First-principles data

Crystal; Space group; Case; Theory; Formation energy [eV]
V2MoFe; P4/mmm; neutral Mo-on-V antisite, 32-atom cell, from the pure elements; GGA-PBEsol; 0.69
spinel zinc iron oxide; Fd-3m; neutral Vac_Zn defect, Zn-rich conditions; r²SCAN+U; 5.79
Hf3NbCN2; Imm2; neutral C vacancy, 35-atom cell, from the pure elements; r²SCAN; 1.34
orthorhombic Mn5Al; Cmmm; neutral Vac_Mn defect, Mn-rich conditions; r²SCAN; 1.50
Ag2PO4; I4/mmm; neutral Ag vacancy, 28-atom cell, from the pure elements; SevenNet-l3i5 (machine-learned potential); 0.82
orthorhombic Ca3Ga2Ge2; Immm; neutral Vac_Ge defect, relative to the pure elements, supercell of 35 atoms; PET-MAD-S 1.6 (machine-learned potential); 2.28
trigonal Nb6InS8; P3; neutral Vac_S defect (site 2 of 4), relative to the pure elements, supercell of 30 atoms; GGA-PBEsol; 3.31
Cd6HgSe7; R3m; neutral Hg-on-Cd antisite (site 3 of 6), 42-atom cell, from the pure elements; r²SCAN; 1.05